Computed values

Al on Te's site in TeSeO4 (space group Cc) (in the growth that favours it most) was studied in r²SCAN with HSE06 band edges (remark: further charges may be stable), where its E<sub>form</sub> (E<sub>F</sub> at midgap) equals 0.66 eV. A C substitutional on N (CN) in wurtsalt ZnZrN<sub>2</sub> (Wyckoff site 1c, x = 2/3, y = 1/3, z = 0.19, in equilibrium with the competing phases the host would decompose into) was studied in r²SCAN with HSE06 band edges (remark: further charges may be stable), where its E<sub>form</sub> (E<sub>F</sub> at midgap) equals 1.95 eV. Y(Sr) in KSrCoH6 (space group F-43m, #216) (in equilibrium with the host's decomposition products) was studied in r²SCAN with HSE06 band edges (remark: further charges may be stable), where its E<sub>form</sub> (E<sub>F</sub> at midgap) equals -0.26 eV. An Al substitutional on Si (AlSi) in Cu<sub>2</sub>MgSiSeS<sub>3</sub> (space group No. 8) (in the growth limit that most favours this defect) was studied in r²SCAN with HSE06 band edges, where its E<sub>form</sub> (E<sub>F</sub> at midgap) equals -0.03 eV.